Calculated properties

Crystal, Space group, Case, Theory, Result
tetragonal ordered Hg0.8Cd0.2Te0.2S0.8, I-4m2, -, r²SCAN+rVV10, equilibrium crystal shape (ECS) elongation 1; flatness of the equilibrium crystal shape 1.29; fractional area of the dominant set of symmetry-equivalent faces on the Wulff polyhedron 36 %; mean surface energy of the equilibrium morphology 0.322 J m⁻²; nanoparticle formation energy (size 5 nm) -0.215 eV atom⁻¹; particle sphericity from the Wulff construction 0.88
monoclinic La4SbAsSe2, P2/m, -, r²SCAN+rVV10, DOS-weighted average of E − E_F over occupied Se 4p states -4.25 eV
Ta6FeRu5, Immm, -, r2SCAN, absolute local spin moment on Fe including SOC 2.13 μB
tetragonal Sr2ZnMoO6, I4/m, "(100) surface plane, top layer O, then O, from the bulk band edges", r2SCAN, CBM depth below vacuum 3.87 eV
orthorhombic Mg5Se4S, Immm, -, r2SCAN, high-frequency dielectric constant 5.58; ionic dielectric constant 11.8; refractive index 2.36; birefringence 0.004; R (below E_g) 0.164; electronic part of the polarisability (α_el) 28.7 Å³ per formula unit
triclinic CoSnCl5F, P1, -, PBEsol, lowest optical phonon frequency at Γ (imaginary shown as negative) 78.76 cm-1
Cu3Ga, P63/mmc, -, r2SCAN, "Drude plasma energy ħΩ_p 8.08 eV; RMS Fermi velocity 10.1 ×10⁵ m/s; product of electrical resistivity ρ and carrier mean free path λ 8.06 ×10⁻¹⁶ Ω m²; lowest plasma frequency ω_p 7.60 eV; ω_p,max 8.97 eV; ρλ product along the best axis 6.69 ×10⁻¹⁶ Ω m²"
triclinic C6H17AsN2O5, P-1, -, r²SCAN+rVV10 shifted to the HSE06 gap, direct optical absorption onset E_onset at 1 μm⁻¹ 6.00 eV; calculated offset of the absorption onset above the band gap 0.41 eV; direct optical absorption onset E_onset at 10 μm⁻¹ 7.26 eV; absorption coefficient at 589 nm from direct transitions 0.00 per μm; photovoltaic efficiency limit of a 0.5 μm film from direct optical transitions 0.0 %